r2SCAN predicts that triclinic WSb2O6 (P-1, triclinic) has a cell volume V (36 atoms) of 513.4 Å³.
r2SCAN gives TiReMn (P-3m1) a volume of the unit cell of 81.30 Å³ and a number of atoms in the cell of 6.